DFT (PBEsol) gives GaPtTi4 (I422) a conventional cell volume of 194.9 Å³, a number of formula units Z of 2 and a volume per atom of 16.25 Å³.

r2SCAN+U gives TaCuBa2O6 (Fm-3m) a volume of the unit cell of 525.2 Å³ and a number of formula units Z of 4.

GFN1-xTB (tight binding) gives Mo3ReS8 (P-6m2) (remark: doubtful: it relaxed to a cell whose proportions differ from the given one's by over 8%) a cell volume of 213.0 Å³ and a number of formula units Z of 1.

PET-OMat-S (machine-learned potential) predicts that PdSe2 (Pa-3) has a volume of the conventional unit cell of 247.8 Å³ and a number of formula units Z of 4.

DFT (r2SCAN) gives ScSrAs (I4/mmm) a unit cell volume of 314.4 Å³ and a number of formula units Z of 4.

DFT (PBE) gives AuBe5 (F-43m) a volume of the conventional unit cell of 228.5 Å³, a number of atoms in the cell of 24 and a volume per atom of 9.520 Å³.

r2SCAN+rVV10 gives BiLuSe3 (C2/m) a conventional cell volume of 575.2 Å³ and a number of atoms in the cell of 20.

DFT (LDA) gives Ni4YGe (Cmmm) a volume of the unit cell of 157.6 Å³ and a number of formula units Z of 2.

MACE-MPA-0+D3(BJ) (machine-learned potential) predicts that ZnSiO3 (Amm2) has a volume of the unit cell of 132.2 Å³ and a number of formula units Z of 2.

DFT (PBEsol) gives MoRuGe2 (P21) a unit-cell volume of 116.5 Å³ and a number of formula units Z of 2.

PET-OMat-S (machine-learned potential) gives ZnIr3N (Pm-3m) a volume of the unit cell (5 atoms) of 67.95 Å³.

DFT (r2SCAN) predicts that RuMn3C (P-4m2) has a cell volume (Z = 1) of 59.50 Å³.

EAM (force field) gives CuAlW5Ti (Pmm2) a unit cell volume of 131.3 Å³ and a number of atoms in the cell of 8.

DFT (r2SCAN) predicts that Cu4PdHf (F-43m) has a cell volume V (24 atoms) of 319.0 Å³.

optPBE-vdW gives Ti3N (Cmmm) a cell volume V of 111.1 Å³ and a number of formula units Z of 2.

r2SCAN+U gives Np2RbCs2O7 (P-1) a conventional cell volume (24 atoms) of 450.7 Å³.